Computed values

compound  space group  functional  result
potassium sodium telluride (K3NaTe2)  Ibam, orthorhombic  r2SCAN+rVV10 shifted to the HSE06 gap  n∞ 2.01; high-frequency dielectric constant 4.02; RI at 589 nm 2.15; birefringence Δn at long wavelengths 0.023; Δn(589 nm) 0.024; Abbe number 8.4
CsKPH  P3m1  r2SCAN+rVV10 shifted to the HSE06 gap  n∞ 2.08; high-frequency dielectric constant 4.34; RI at 589 nm 2.32; birefringence Δn at long wavelengths 0.084; Δn(589 nm) 0.204; photon energy hν at the 1 per micron onset of direct absorption 2.36 eV
magnesium vanadium chloride (MgVCl4)  P2/m, monoclinic  r2SCAN+U+rVV10 shifted to the HSE06 gap  n∞ 1.78; high-frequency dielectric constant 3.16; RI at 589 nm 1.80; birefringence Δn at long wavelengths 0.049; Δn(589 nm) 0.054; Abbe number 47
rubidium thallium manganese bromide (RbTl2MnBr6)  P1, triclinic  r2SCAN+U+rVV10 shifted to the HSE06 gap  n∞ 2.31; high-frequency dielectric constant 5.31; RI at 589 nm 2.02; birefringence Δn at long wavelengths 0.348; Δn(589 nm) 0.361; photon energy hν at the 1 per micron onset of direct absorption 0.91 eV